Calculated properties

formula  symmetry  case  functional  remark  result
Al2ZnMg8  Immm  -  r2SCAN  -  B_0 47 GPa
Mn2CoSr8N8  C2/m  -  r2SCAN  -  single-crystal elastic constant C44 35.6 GPa; single-crystal elastic constant C55 29.4 GPa; single-crystal elastic constant C66 35.7 GPa; single-crystal elastic constant C15 12.2 GPa; single-crystal elastic constant C25 -3.6 GPa; single-crystal elastic constant C35 4.7 GPa
CoPt12Ga3  P4/mmm  -  r2SCAN  -  volume per atom 14.8 Å³/atom
MgY2Te4  Fd-3m  -  r2SCAN+rVV10  -  B_0 45 GPa
Bi2Y6AsTe3  C2/m  -  r2SCAN+rVV10  -  average Y Bader charge 1.69 e; average Bi Bader charge -1.77 e; average As Bader charge -2.12 e; average Te Bader charge -1.50 e
ordered Hf0.5Zr0.5B2  Immm  -  optB86b-vdW  -  formation energy -1.06 eV/atom
Al4Y  Imma  -  r2SCAN  -  N(E_F) 0.26 per eV per atom
CsAsS  C2/m  -  r2SCAN+rVV10  -  DOS effective mass m_d* of the conduction band 0.99 m_0; CB effective density of states at 300 K 2.5e+19 cm⁻³; E_CB2 − E_CB1 1.48 eV; hole effective mass 0.82 m_0; hole density-of-states effective mass 2.6 m_0; effective density of states in the valence band at 300 K 1e+20 cm⁻³
MnKRbF6  F-43m  -  r2SCAN+U  -  ΔE_hull 7 meV per atom; density ρ 3.39 g/cm³
Ti2ZnGeS6  P-3m1  -  r2SCAN+rVV10  -  net magnetization 0.00 μ_B/atom
GaFeMn  Pnma  -  PBEsol+DMFT at 600 K with a fixed double counting  -  magnetic-ion share of the DMFT DOS at the gap edge where that share is smaller (0 if gapless or if a wide band sets the gap) 0.00 %; DMFT average long-lived local moment per Mn atom 3.05 Bohr magnetons
PdCa2BaO5  Immm  -  r2SCAN  -  Pugh's ratio B/G 1.73; longitudinal sound velocity v_L 6.43 km/s; sound velocity v_T (shear mode) 3.68 km/s; Debye-averaged speed of sound 4.09 km/s; Debye temperature (Θ_D) 506 K; κ_ph,min 1.3 W/(m K)
C6H8MnN8O4  Pnnm  -  r2SCAN+rVV10 and HSE06  -  vibrational frequency with the highest IR intensity 1627 cm^-1; infrared intensity I_IR of the strongest IR-active phonon 2464 km/mol; sum of infrared (IR) band intensities 8060 km/mol; maximum polar LO phonon wavenumber 3459 cm^-1
WBeO4  P2/c  -  r2SCAN  -  net magnetization 0.00 μ_B/atom
RbKMg2Sb2  P4mm  -  r2SCAN+rVV10  -  volume per atom 32.5 Å³/atom
C5H11NO2S  C2/c  -  r2SCAN+rVV10  -  average C Bader charge 0.37 e; average H Bader charge 0.17 e; average O Bader charge -1.28 e; average N Bader charge -1.19 e; average S Bader charge -0.03 e
Mo3Ta  Immm  -  r2SCAN  -  theoretical bandgap energy 0.00 eV
HfNa2Si2O7  P-1  Al atom occupying a Hf lattice site (Al_Hf)  r2SCAN with HSE06 band edges  further charges may be stable  FWHM at 300 K of the luminescence from electron capture by a centre of charge 0 0.88 eV
a-TiO2–Al2O3 (84.4 mol% TiO2, 15.6 mol% Al2O3)  -  -  r2SCAN  a learned potential made the glass  ε(0) 26.034
In2O3  R-3  -  r2SCAN with spin–orbit coupling  -  energy separation of the spin-split valence bands 0.00 meV; k-linear spin-splitting coefficient of the valence band 0.00 eV Å; spin-orbit-induced spin splitting in the conduction band 0.00 meV; conduction band spin splitting parameter α_c 0.00 eV Å
NiCu2Rb3Cl9  P-3m1  -  r2SCAN+U  -  Drude plasma frequency 1.37 eV; √⟨v_F²⟩ 3.11 ×10⁵ m/s; product of electrical resistivity ρ and carrier mean free path λ 84.7 ×10⁻¹⁶ Ω m²; minimum plasma frequency 1.31 eV; ħω_p (max) 1.40 eV; resistivity–mean free path product along the best axis 83.4 ×10⁻¹⁶ Ω m²
ZnNb6Ta  Amm2  -  r2SCAN  -  electric field gradient V_zz at Ta -5.41 ×10²¹ V/m²; EFG asymmetry parameter η at the Ta site 0.74; size of the Ta NMR quadrupolar coupling C_Q 414 MHz; highest-frequency Ta NQR line 83.5 MHz
BiSnPS  Pmn21  (010) facet  r2SCAN+rVV10  -  surface energy σ 0.26 J/m²
ordered Hf0.5Zr1.5Pt  P4mm  -  r2SCAN  -  ε_2^inter(3 eV) 15; ε_2^inter(5 eV) 15
RhNi6Fe2  C2/m  -  r2SCAN  metallic, and in good metals electrons carry most of the heat  Pugh's ratio B/G 2.24; longitudinal sound velocity v_L 6.08 km/s; sound velocity v_T (shear mode) 3.22 km/s; Debye-averaged speed of sound 3.60 km/s; Debye temperature (Θ_D) 477 K; κ_ph,min 1.4 W/(m K)
ordered In0.8Al0.2Sb  I-4m2  -  PBEsol  -  lowest optical phonon frequency at Γ (imaginary shown as negative) 34.13 cm^-1; isotropic average of the lattice thermal conductivity tensor at 300 K 8.505 W/(m K); lattice thermal conductivity κ_⊥ (normal to c) at 300 K 9.539 W/(m K); average lattice thermal conductivity of the isotopically pure crystal at 300 K 8.546 W/(m K)
ScAlO3 perovskite  Pnma  electrons  HSE06 with spin–orbit coupling  -  thermopower at 600 K for a doping level of 1e+18 cm⁻³ -794 uV/K; thermopower at 600 K for a doping level of 1e+19 cm⁻³ -596 uV/K; thermopower at 600 K for a doping level of 1e+20 cm⁻³ -398 uV/K; thermopower at 600 K for a doping level of 1e+21 cm⁻³ -204 uV/K
SrPb2Br6  C2/m  -  r2SCAN+rVV10  -  shortest Pb–Br distance 2.94 angstrom; shortest Sr–Br distance 3.05 angstrom
CdS(10-10) [P63mc]/GaAs(111)B [F-43m] junction  -  -  r2SCAN+rVV10  -  ideal work of separation 1.05 J/m²; closest atomic contact across the interface 2.23 angstrom; potential step due to the interface dipole 0.890 eV
BaAg2C2O6  P-3  -  r2SCAN+rVV10  -  conduction-band effective mass 0.67 m_0
L12 PtFe3  -  -  LDA  -  theoretical bandgap energy 0.00 eV
ZnSmSb2  C2221  -  r2SCAN  -  formation energy -0.65 eV/atom